Computed values

Crystal; Symmetry; Functional; Remark; Result
Cs2In3I2Br3; C2/m; DFT-PBEsol; -; unit-cell volume (Z = 2) 834.2 Å³
Mg2Pb; Fm-3m; MACE-MPA-0 (machine-learned potential); -; "unit-cell volume 330.5 Å³; number of formula units Z 4; volume per atom 27.54 Å³"
HfNb2MoC4; C2/m; vdW-DF-C09; -; "unit-cell volume 178.5 Å³; number of formula units Z 2"
CsMoSO6; P312; SOGGA; doubtful; "unit-cell volume 139.4 Å³; number of formula units Z 1"